[r2SCAN+rVV10] 72HfO2–28SiO2 glass (mol%) (remark: a learned potential made the glass; this method failed its lab check; its conductivities tend to be low): thermal conductivity (Allen-Feldman, 300 K) = 0.693 W m⁻¹ K⁻¹, thermal diffusivity coefficient at 300 K = 0.297 mm²/s
[r2SCAN meta-GGA] Sc2InS4 in Fd-3m: CIELAB lightness L* = 45, CIELAB a* = 1, b* value = -15, CIELAB chroma C* = 15
[r2SCAN meta-GGA] LaMgCoGa2 in P4/mmm: volume-normalised absorption cross-section of a small spherical particle in water over 400–700 nm = 12 μm²/μm³, volume-normalised absorption cross-section of a small spherical particle in water over 700–1350 nm = 4.7 μm²/μm³
[r2SCAN meta-GGA] TiNbNi2 in Pm, no spin: V/N = 13.6 Å³ per atom
[r2SCAN+U] Nb9WO25 in C2, (10-1) surface, terminated by half a plane of O, with NbO beneath: workfunction = 4.53 eV
[r2SCAN meta-GGA] LaYAl in P-6m2 (remark: metallic, and in good metals electrons carry most of the heat): K/μ = 1.61, longitudinal acoustic velocity = 4.18 km/s, speed of sound (transverse waves) = 2.44 km/s, mean sound velocity vm = 2.70 km/s, Debye temperature TD = 263 K, κL,min = 0.54 W m⁻¹ K⁻¹
[r2SCAN meta-GGA] FeRhAl2 in P4/mmm: free-carrier plasma energy without interband screening = 2.97 eV, minimum Drude plasma frequency over polarization directions = 2.77 eV, energy of the lowest plasmon mode = 19.50 eV, localized surface plasmon resonance quality factor −ε1/ε2 at 633 nm = 0.14, solar energy absorption of an opaque layer = 46 %, daylight transmittance of a 10 nm film = 29 %
[r2SCAN meta-GGA] CaGeF4 in Amm2: electron mass parallel to the a-axis = 0.58 mₑ, electron effective mass along b = 0.59 mₑ, electron effective mass along the c axis = 0.62 mₑ
[r2SCAN meta-GGA] Pm(SeO3)F in P21/m (remark: 4f levels left out): energy above the hull (EAH) = 37 meV atom⁻¹, mass density = 4.44 g/cc
[r2SCAN+rVV10] C8H5ClIN3 in Pna21: V/N = 12.9 Å³ per atom
[r2SCAN meta-GGA] U3VSb5 in P63/mcm: magnitude of the U spin magnetic moment with spin-orbit coupling = 2.30 μ_B, magnitude of the V spin magnetic moment with spin-orbit coupling = 2.27 μ_B, total spin moment (SOC included) = 9.53 μB per formula unit
[r2SCAN meta-GGA] Ti5MnCo4 in P4/mmm: compression modulus = 166 GPa
[MACE-MPA-0 (machine-learned potential)] Cs4RbKSb2 in P-6m2, neutral antimony vacancy (next to 8 Cs and 3 Rb), 32-atom cell, from the pure elements: E_form = 2.03 eV
[r2SCAN+U] EuB2Se4 in I422: mean local plus induced spin moment per Eu atom = 6.99 μ_B
[optPBE-vdW] BaAg3Sn in Fmm2: calculated band-gap energy = 0.00 eV
[r2SCAN meta-GGA] Ca2HfO4 in Pbam, (111) surface, terminated by 2 O, with CaO beneath: position of filled surface states above the valence band edge = 0.30 eV, energy of the lowest unoccupied surface state below the CBM = 0.55 eV, direction-averaged surface stress (tensile positive) = 0.1 N/m